Simulation summary

Formula	Symmetry	System	Theory	Remark	Result
Na₄Pd₃IrO₈	C2/m, #12	-	DFT-r2SCAN	-	N(EF) 0.071 per eV per atom
LiHC₂O₂	P-1, #2	-	DFT-r2SCAN	-	me* 4.10 m₀
La₃Zn₄Sn₂	C2/m, #12	-	DFT-r2SCAN	-	elastic stiffness C11 108 GPa; elastic stiffness C12 45.5 GPa; elastic stiffness C13 24.0 GPa; elastic stiffness C22 122 GPa; elastic stiffness C23 43.8 GPa; elastic stiffness C33 122 GPa
cesium molybdenyl iodate	Pna2₁, #33	-	DFT-r2SCAN	-	low-frequency dielectric constant 12.7
ordered Mg₀.₇₅Zn₀.₂₅O	P-43m, #215	-	DFT-r2SCAN	-	volume 11.8 Å^3/atom
Ti4AlBN2	P63/mmc	-	DFT-r2SCAN	-	volume 11.8 Å^3/atom
TiVO₄	C2/m, #12	-	DFT-HSE06	-	high-frequency relative permittivity 5.08; refraction index 2.25; birefringence 0.130; sub-bandgap reflectance 0.148; electronic part of the polarisability (αel) 9.69 Å³ per formula unit
Cs₂SrH₄	I4/mmm, #139	-	DFT-HSE06	-	calculated electronic band gap 3.84 eV
Ca₄RhP	P4/mmm, #123	-	DFT-r2SCAN	-	net magnetization 0.08 μB/atom
trirutile lithium hexafluorotitanate	-	-	DFT-r2SCAN	-	G-modulus 33.0 GPa; modulus of elasticity 83.0 GPa; Poisson ratio 0.26; mass per unit volume 3.08 g/cm^3; hydrostatic bulk modulus 57.2 GPa; universal anisotropy index A^U 0.54
Hf₂Sb	I4/mmm, #139	-	DFT-r2SCAN	-	Hf-5d N(EF) per eV per Hf atom 0.64; Sb-5s N(EF) per eV per Sb atom 0.028; Sb-5p N(EF) per eV per Sb atom 0.042
InSe₃	P1, #1	iodine substituting for selenium (I_Se), 1a site at (0.56, 0.9, 0.86)	r2SCAN+rVV10 with HSE06 band edges	-	(+/-) transition level above the valence band 0.91 eV; (+/-) transition level below the conduction band 0.50 eV
SrLa2Se3	P-3m1	-	r2SCAN+rVV10	-	interband ε2 at 3 eV 1.7; interband ε2 at 5 eV 7.5
ordered Sc₀.₅Ga₀.₅N	P3m1, #156	ε_[1-100] = -3%, uniaxial	PET-MAD-S 1.6 (machine-learned potential)	-	volume 12.7 Å^3/atom
C₄H₄N₆S₄Zn	P2₁2₁2₁, #19	-	DFT-HSE06	-	calculated electronic band gap 4.14 eV
CaLaAl	P63/mmc	-	DFT-r2SCAN	-	real permittivity ε′ at 633 nm -2.1; ε″(633 nm) 21
KLiSO4	P31c	-	DFT-r2SCAN	-	electron effective mass in the ab plane 0.60 m₀; electron effective mass along the c axis 0.65 m₀
CsI2	C2/m	-	DFT-HSE06	-	calculated electronic band gap 1.99 eV
ordered ZnSn₀.₅Si₀.₅P₂	I-4, #82	-	DFT-r2SCAN	-	slope of ω(P) for the highest-energy phonon 7.3 cm-1/GPa; γi of the highest-frequency mode 1.32; γ_min for phonon modes with ω ≥ 50 cm-1 -0.6; bulk modulus (K) 82 GPa
V₂Te₃	C2/m, #12	non-spin-polarized	r2SCAN+rVV10	-	formation enthalpy -0.35 eV/atom
Sc4OSe3	Cmmm	-	MACE-MPA-0 (machine-learned potential)	-	formation enthalpy -1.84 eV/atom
Ti₃InB	Pm-3m, #221	-	DFT-r2SCAN	-	G-modulus 101 GPa; modulus of elasticity 241 GPa
cadmium telluride	Pa-3, #205	(210) facet	r2SCAN+rVV10	perhaps lowered by a distortion	surface energy σ 0.38 J/m^2
Ga3Al2B3P8	P222	neutral B vacancy (site 3 of 3), 32-atom cell	DFT-PBEsol	-	calculated HOMO-LUMO gap 0.000 eV
Cd₀.₈₆₁Pb₀.₁₃₉Se	P6₃mc, #186	disordered solid solution	DFT-HSE06	-	calculated electronic band gap 1.64 eV
HfO₂(210) (polar orthorhombic hafnia structure) covered by Au(111)	-	-	r2SCAN+rVV10	this method failed a lab check: a work of adhesion's change between two substrates	ideal work of separation 0.950 J/m^2; effective work of adhesion min(W_sep, 2γ_metal) 0.948 J/m^2; contact angle (CA) 103 degrees
Li2PtAl2	R-3m	-	DFT-r2SCAN	-	bare Drude plasma energy 6.86 eV; lowest bare plasma energy over all polarisations 5.43 eV; first (lowest) plasmon energy 2.94 eV; transparency bandwidth above the plasmon resonance 0.00 eV; −ε1/ε2 at 633 nm 1.2; solar absorptance αs (opaque) 34 %
ordered Sn₁.₅Si₀.₅C₃	R3m, #160	-	vdW-DF	-	D(E) averaged from about 0.2 eV below to about 0.2 eV above EF 0.193 states/eV per atom
La₄RuCl₅	C2/m, #12	-	r2SCAN+rVV10	-	interband ε2 at 3 eV 8.4; interband ε2 at 5 eV 4.2
Zn₂FeTa₂O₈	C2/c, #15	-	DFT-HSE06	-	calculated electronic band gap 3.14 eV
C₅H₄N₆O₄	Pca2₁, #29	-	r2SCAN+rVV10	-	N 2p orbital occupancy per atom 3.0; centroid of the occupied N 2p PDOS (E_VBM = 0) -4.06 eV
PdNi₃	R-3m, #166	(10-10) facet, film 3.7 angstroms in thickness	DFT-HSE06	doubtful: it includes the strain energy of another functional's geometry	surface energy σ 1.61 J/m^2